Simulation summary

r2SCAN predicts that Sr2YCu2NbO8 [P4/mmm] has an energy above hull of 44 meV/atom, a cohesive energy of 5.79 eV/atom and a density of 5.83 g/cm³.
HSE06 gives the point defect V_{Si} in pectolite (NaCa₂Si₃O₈(OH)) (crystallographic site 2i, (x, y, z) = (0.15, 0.55, 0.78)) a transition level above valence band (-1/-2) of 3.17 eV, a transition level below conduction band (-1/-2) of 3.59 eV, a transition level above valence band (-2/-4) of 4.23 eV and a transition level below conduction band (-2/-4) of 2.53 eV.